Crystal  Symmetry  Theory  Result
rhombohedral Nb$_{2}$Si$_{3}$C$_{5}$  R3m  HSE  volume of the unit cell (hexagonal axes, Z = 3) 352.9 Å³
tetragonal ordered IrIn$_{0.2}$Al$_{0.8}$  P4/mmm  r²SCAN  volume of the conventional unit cell (10 atoms) 141.1 Å³
triclinic SrCu$_{2}$SiS$_{3}$Se  P1  PET-MAD-S 1.6 (machine-learned potential)  volume of the unit cell 170.2 Å³; number of atoms in the cell 8
tetragonal Ta$_{5}$Mn  P4/mmm  GGA-PBEsol  cell volume V (Z = 1) 98.47 Å³; volume per atom 16.41 Å³
monoclinic CrNb$_{4}$  C2/m  HSE  unit-cell volume (Z = 2) 166.3 Å³
tetragonal Al$_{3}$PBi$_{2}$  P4/mmm  GGA-PBEsol  unit cell volume 126.8 Å³; number of atoms in the cell 6
tetragonal Ba$_{2}$ScSe$_{4}$  I4/mmm  TM  conventional cell volume 428.6 Å³; number of formula units Z 2
orthorhombic HfZrTi$_{2}$S$_{8}$  Cmm2  MACE-MPA-0 (machine-learned potential)  conventional cell volume 511.1 Å³; number of formula units Z 2
orthorhombic Fe$_{2}$MnNi$_{5}$  Pmmm  SevenNet-0 (machine-learned potential)  unit cell volume (Z = 1) 89.69 Å³; volume per atom 11.21 Å³
monoclinic GaTe  -  r2SCAN+D3(BJ)  cell volume V 730.1 Å³; number of formula units Z 12; volume per atom 30.42 Å³
TaWMo4CuIr  Pmm2  MACE-MPA-0 (machine-learned potential)  cell volume (8 atoms) 123.9 Å³
Pb4Sb2O  I4/mmm  MACE-MPA-0 (machine-learned potential)  volume of the unit cell 405.0 Å³; number of formula units Z 2
Sr4HfNb3O12  P-1  SevenNet-0 (machine-learned potential)  cell volume V 272.7 Å³; number of atoms in the cell 20; volume per atom 13.64 Å³
cubic Cs$_{2}$TaVS$_{6}$  Fm$\bar{3}$m  RPBE  volume of the unit cell (Z = 4) 950.3 Å³
cubic BaPbTiSnO$_{6}$  F$\bar{4}$3m  LDA  unit cell volume (40 atoms) 508.0 Å³
orthorhombic Ti$_{2}$BC  Amm2  N12  unit cell volume 76.25 Å³; number of formula units Z 2